Computed values

Task: estimate the r²SCAN result for Ru2C (space group Pnnm, orthorhombic).
Answer: unit cell volume (Z = 2) 67.99 Å³

Q: What does PBEsol+D4 give for Ba3SiO5 (space group P-43m, cubic)?
A: The unit cell volume (9 atoms) is 159.5 Å³.

Task: estimate the r2SCAN+rVV10 result for C14 Laves phase TiCr2.
Answer: unit cell volume (Z = 4) 157.8 Å³

Q: What does r2SCAN+SOC give for TaRh3Zn2 (space group P4/mmm)?
A: The unit cell volume is 85.89 Å³, the number of formula units Z is 1 and the volume per atom is 14.32 Å³.

Q: What does r²SCAN give for FePt2Co (space group Pmmm, orthorhombic)?
A: The unit cell volume (4 atoms) is 54.66 Å³.

Task: estimate the r2SCAN+rVV10 result for Fr2AgBiBr6 (space group Fm-3m, cubic).
Answer: unit cell volume (Z = 4) 1431 Å³

Task: estimate the r²SCAN result for RbYTe2 (space group P63/mmc, hexagonal).
Answer: unit cell volume 300.8 Å³, number of atoms in the cell 8 and volume per atom 37.60 Å³

Q: What does r²SCAN give for Zr2CN (space group C2/m, monoclinic)?
A: The unit cell volume (Z = 4) is 201.1 Å³.

Task: estimate the PET-MAD-S 1.6+D3(BJ) (machine-learned potential) result for tetragonal BaTiO3 (space group P4mm).
Answer: unit cell volume (Z = 1) 63.84 Å³

Q: What does revTPSS give for W2MnRu (space group Fm-3m, cubic)?
A: The unit cell volume (Z = 4) is 223.8 Å³.

Q: What does PBEsol give for HfPd4Ga3 (space group R-3m, rhombohedral)?
A: The unit cell volume (hexagonal axes) is 364.3 Å³ and the number of formula units Z is 3.

Task: estimate the r2SCAN+rVV10 result for YMoGa (space group P4/nmm).
Answer: unit cell volume (6 atoms) 120.2 Å³

Q: What does r2SCAN+rVV10 give for BiRuF7 (space group Pnma, orthorhombic)?
A: The unit cell volume (36 atoms) is 478.4 Å³.

Task: estimate the PET-OMAD-S (machine-learned potential) result for GaAlP2 (space group P21/m, monoclinic).
Answer: unit cell volume 163.9 Å³, number of formula units Z 2 and volume per atom 20.49 Å³

Q: What does r²SCAN give for YSc2Cu6Al3 (space group C2/m, monoclinic)?
A: The unit cell volume (Z = 2) is 374.4 Å³.

Task: estimate the r²SCAN result for BiAs3Se3O4 (space group Amm2, orthorhombic).
Answer: unit cell volume 379.6 Å³, number of formula units Z 2 and volume per atom 17.26 Å³

Q: What does r²SCAN give for AlMo4N5 (space group Cmcm, orthorhombic)?
A: The unit cell volume (80 atoms) is 787.2 Å³.

Task: estimate the PBEsol result for AgCdAsS4 (space group I-4, tetragonal).
Answer: unit cell volume 307.2 Å³ and number of formula units Z 2

Q: What does vdW-DF2 give for Ni3Sn-type Sc3In?
A: The unit cell volume (Z = 2) is 192.9 Å³.

Q: What does PBEsol give for Ti4N3 (space group I4/mmm, tetragonal)?
A: The unit cell volume is 147.8 Å³ and the number of formula units Z is 2.

Task: estimate the r2SCAN+SOC result for YRu2Ga2C (space group P4/mmm, tetragonal).
Answer: unit cell volume 91.41 Å³, number of atoms in the cell 6 and volume per atom 15.23 Å³

Task: estimate the PBEsol result for LaTiN2 (space group P4/nmm).
Answer: unit cell volume (8 atoms) 111.9 Å³

Task: estimate the r2SCAN+rVV10 result for Zr2NbCo6Sn3 (space group Immm, orthorhombic).
Answer: unit cell volume 358.9 Å³ and number of atoms in the cell 24

Q: What does r²SCAN give for Ti5Nb4Pt6B18 (space group P-3m1, trigonal)?
A: The unit cell volume (33 atoms) is 338.6 Å³ and the volume per atom is 10.26 Å³.